{"formula": "GaCrTaO₆ (gallium chromium tantalum oxide)", "sg": "P4₂nm", "case": "(100) face, outermost layer 3 O, subsurface GaCrTa, from the bulk band edges", "xc": "r2SCAN", "surface electron affinity [eV]": 6.55}
{"formula": "La3Ir3Ga", "sg": "Cmcm", "xc": "r2SCAN", "colour CIELAB (L*)": 75, "colour CIELAB (a*)": 1, "colour CIELAB (b*)": 0.00, "colour CIELAB (C*)": 1}
{"formula": "ilmenite-type GeO₃Zn", "sg": "R3̄", "xc": "r²SCAN with HSE06 band edges", "p type limit above valence band [eV]": 1.80}
{"formula": "BaCuO₄(011) surface", "sg": "P1̄", "case": "outermost layer BaO, subsurface O", "xc": "r2SCAN", "moment within spheres of topmost atoms (O) [μB]": 0.31}